{"formula": "Pt2ZrSSe5", "sg": "Cm, monoclinic", "xc": "HSE06+D3", "unit cell volume (18 atoms) [Å³]": 404.3}
{"formula": "enargite-type copper thiophosphate", "xc": "DFT-r2SCAN", "volume of the conventional unit cell [Å³]": 274.2, "number of formula units Z": 2, "volume per atom [Å³]": 17.14}